DFT results

| crystal | space group | case | theory | remark | result | measured |
|---|---|---|---|---|---|---|
| rhombohedral KNbO3 | - | -2% biaxial strain in the (11-20) plane | DFT-PBEsol | - | lowest optical phonon frequency at Γ (imaginary shown as negative) 94.97 cm-1; ε_∞ (isotropic average) 5.701; direction-averaged n(0) 2.388 | unstrained KNbO3 (Amm2): electronic permittivity = 4.69, refractive index = 2.33 (at 633 nm) |
| TbCl2F | C2/c | at 600 K | DFT-r2SCAN | - | wavenumber below which modes carry 50% of the heat in a polycrystal with 100 nm grains 58 cm-1; wavenumber below which modes carry 90% of the heat in a polycrystal with 100 nm grains 196 cm-1 | - |
| Sr2ZrF8 | C2/m | - | DFT-HSE06 | - | theoretical band-gap energy 7.73 eV | - |
| Zr2VC2N | P-3m1 | - | DFT-PBEsol | - | lowest optical phonon frequency at Γ (imaginary shown as negative) 151.0 cm-1; ρ_ph(300 K) in the ab plane 47.96 μΩ·cm; phonon-limited resistivity along the c axis at 300 K 78.35 μΩ·cm; electron-phonon coupling parameter 0.512; electronic mean free path at T = 300 K 3.982 nm | - |
| elpasolite Cs2NaInF6 | - | - | DFT-HSE06 | - | theoretical minimum direct band gap 7.784 eV | - |
| glassy In-Sn-W-O (cation ratio In:Sn:W = 45:40:15) | - | - | r2SCAN+rVV10 | a learned potential made the glass | volumetric mass density 6.779 g/cc; Young's modulus 99.250 GPa; average number of nearest neighbors per cation 5.697; average bond distance 2.075 angstrom; formation energy per atom (E_form) -1.865 eV per atom | - |
| HfFe4Cu | F-43m | - | DFT-r2SCAN | metallic, and in good metals electrons carry most of the heat | Pugh's ratio B/G 1.92; compressional wave velocity 5.19 km/s; sound velocity v_T (shear mode) 2.88 km/s; average sound velocity 3.21 km/s; θ_D 402 K; κ_L,min 1.1 W m⁻¹ K⁻¹ | - |
| YTi2Co2 | I4/mmm | - | DFT-r2SCAN | - | formation enthalpy -0.18 eV per atom | - |
| (1 7 0)-oriented InGaGe2Te surface | C222_1 | - | r2SCAN+rVV10 | - | workfunction 4.34 eV | - |
| Ti2Ir2BiAs | Pm | nitrogen substituting for arsenic, site 1a at 0.99 0 0.51 | r2SCAN with HSE06 band edges | further charges may be stable | double acceptor level (-1/-2) above E_v 0.33 eV; double acceptor level (-1/-2) below E_c 0.91 eV; triple acceptor level (-2/-3) above E_v 0.77 eV; triple acceptor level (-2/-3) below E_c 0.47 eV | - |
| Zn4As2P | Fd-3m | - | DFT-HSE06 | - | theoretical band-gap energy 0.00 eV | - |
| GeSb2Se4 | R-3m | - | DFT (LDA) | - | lowest optical phonon frequency at Γ (imaginary shown as negative) 44.18 cm-1 | - |